Computed values

At the rev-vdW-DF2 level, W2SSe2Te [P3m1] (+1.6% biaxial strain in the (0001) plane) shows an elastic strain energy of 6.546 meV per atom and a half-trace of the in-plane stress tensor (compression negative) of 3.292 GPa.

At the r2SCAN with HSE06 band edges level, antisite germanium on the titanium sublattice in TiGeO4 [Cmmm] (optimal growth conditions for forming the defect) shows a defect formation energy at the valence band maximum (q = +1) of -0.06 eV and a defect formation energy at the valence band maximum (q = 0) of 0.07 eV.